BEEF-vdW predicts that GaInSTe (P-3m1, no. 164) (biaxially strained by -1.5% in the (0001) plane) has a V/N of 30 Å^3/atom.